DFT results

PBEsol run on In2GaN3 (P-3m1), +2% biaxial strain in the (0001) plane finished: C33 = 350.4 GPa, C44 = 96.73 GPa, E_strain = 11.07 meV/atom, half-trace of the in-plane stress tensor (compression negative) = 7.926 GPa, Voigt-Reuss-Hill Poisson ratio ν_VRH = 0.343, polycrystalline P-wave velocity = 5.530 km s⁻¹
PBEsol run on ZrTaCu2 (P-6m2) finished: C33 = 233.0 GPa, C44 = 45.36 GPa, intraband plasma frequency ωp (isotropic average) = 4.312 eV, unscreened plasma energy in the basal plane = 4.397 eV, c-axis Drude plasma frequency = 4.137 eV, direction-averaged ρλ = 13.81 10⁻¹⁶ Ω m²